Calculated properties

## Tl2Rh2US6 (space group C2/m, No. 12)
r²SCAN results
unit-cell volume (22 atoms): 510.0 Å³

## Y4As2S3 (space group P-3m1, No. 164)
r²SCAN+rVV10 results
unit-cell volume: 226.2 Å³
number of formula units Z: 1
volume per atom: 25.13 Å³

## Cs2LaPuO6 (space group Fm-3m, No. 225)
r²SCAN results
volume of the unit cell: 713.6 Å³
number of formula units Z: 4

## TiNb3Se8 (space group P-3m1, No. 164)
r²SCAN+rVV10 results
unit cell volume: 267.3 Å³
number of formula units Z: 1